Computed values

With r2SCAN+rVV10, we obtain for In (101) grown on Ag$_{3}$AsSe$_{3}$ (11$\bar{2}$0) a minimum interfacial distance of 2.78 Å and an interface dipole Δ of -0.933 eV.

Calculations on Ca$_{4}$RuIn in C2/c with r2SCAN meta-GGA yield a plasma energy ħω_p of 2.42 eV, a v$_{F}$,rms of 4.01 ×10⁵ m/s, a ρ$_{0λ}$ product of 35.8 ×10⁻¹⁶ Ω m², an ω$_{p}$,min of 1.41 eV, a Drude plasma energy (maximum over directions) of 3.61 eV and a resistivity–mean free path product along the best axis of 17.0 ×10⁻¹⁶ Ω m².

Calculations on SrCu2Te2 in P-3m1 with r2SCAN+rVV10 yield a mean Bader atomic volume of strontium of 19.4 Å3, a mean Bader atomic volume of copper of 16.6 Å3 and a mean Bader atomic volume of tellurium of 36.3 Å3.

Calculations on LaY$_{2}$Sc$_{2}$ in P4/mbm with r2SCAN meta-GGA yield a La-site V$_{zz}$ of 9.45 ×10²¹ V/m², a η$_{Q}$(La) of 0.00, a La NQCC (absolute value) of 47.1 MHz, a max. NQR freq. (La) of 10.1 MHz, an Y-site V$_{zz}$ of -2.19 ×10²¹ V/m² and a η$_{Q}$(Y) of 0.08.

Calculations on CaMoO$_{4}$ in P2/c with r2SCAN meta-GGA yield an electron effective mass of 1.63 mₑ.

With r2SCAN meta-GGA, we obtain for Y$_{3}$RuAl$_{3}$ in C2/m an orbital-resolved DOS at E$_{F}$ for Y 4d (eV⁻¹ per Y atom) of 0.78, an orbital-resolved DOS at E$_{F}$ for Ru 4d (eV⁻¹ per Ru atom) of 0.54 and an orbital-resolved DOS at E$_{F}$ for Al 3p (eV⁻¹ per Al atom) of 0.38.

Calculations on BaIn2Sb2 in P63/mmc with r2SCAN+rVV10 yield an orbital-resolved DOS at E$_{F}$ for Ba 5d (eV⁻¹ per Ba atom) of 0.001, an orbital-resolved DOS at E$_{F}$ for In 5s (eV⁻¹ per In atom) of 0.001, an orbital-resolved DOS at E$_{F}$ for In 5p (eV⁻¹ per In atom) of 0.00, an orbital-resolved DOS at E$_{F}$ for Sb 5s (eV⁻¹ per Sb atom) of 0.00 and an orbital-resolved DOS at E$_{F}$ for Sb 5p (eV⁻¹ per Sb atom) of 0.002.

Calculations on KInAs2O7 in P-1 with r2SCAN meta-GGA yield an energy above the hull (EAH) of 0.0 meV atom⁻¹, a cohesive energy (E$_{coh}$) of 4.29 eV/atom and a ρ$_{calc}$ of 4.13 g/cm3.

Calculations on LaZr$_{2}$Ir$_{2}$ in I4/mmm (using the LaTa$_{2}$Ir$_{2}$ cell parameters) with DFT (PBEsol) yield a density of states N(E) averaged over approximately E$_{F}$ ± 0.2 eV of 0.654 states/eV per atom, a directionally averaged bare plasma frequency of 3.883 eV, an in-plane Drude plasma frequency of 4.143 eV, a ħω_p,c of 3.304 eV, a bulk resistivity × MFP, directional mean of 15.15 10⁻¹⁶ Ω m² and a resistivity–mean free path product in the basal plane of 13.83 10⁻¹⁶ Ω m².

Calculations on Cd(0001) on B-ended TiB2(0001) (aluminium diboride structure) with r2SCAN+rVV10 yield a reversible work per unit area to separate the interface into two free surfaces of 2.10 J m-2, a work of adhesion (capped at twice the metal surface energy) of 0.92 J m-2, a contact angle (CA) of 0 deg and a metal–substrate distance of 2.32 Å.

With r2SCAN meta-GGA, we obtain for a Hf contact to InGaP$_{2}$ (110) an interfacial energy γ of -1.38 J m-2.

With r2SCAN meta-GGA, we obtain for HfNH in F-43m (at 300 K) a frequency below which phonons contribute 50% of κ$_{L}$ in 100 nm grains of 131 cm⁻¹ and a frequency below which phonons contribute 90% of κ$_{L}$ in 100 nm grains of 210 cm⁻¹.